Simulation summary

| compound | symmetry | system | functional | third-order anharmonic force in classically sampled thermal configurations as a percent of the harmonic force | Γ$_{4ph}$ as a percentage of Γ$_{total}$ for heat-carrying phonons | coherences' conductivity κ$_C$ as a percentage of total lattice thermal conductivity |
|---|---|---|---|---|---|---|
| Zn$_2$Ge$_2$As$_3$P | C2 | T/K = 300 | DFT-r2SCAN | 17 | 8 | 0.00 |
| Cu2Ga2TeSe3 | C2 | at 300 K | DFT-r2SCAN | 21 | 13 | 2 |
| Sr$_2$BiAlS$_5$ | Cmc2$_1$ | T/K = 300 | DFT-r2SCAN | 19 | 12 | 13 |
| PtSnSe | P2$_1$3 | T/K = 300 | DFT-r2SCAN | 15 | 3 | 1 |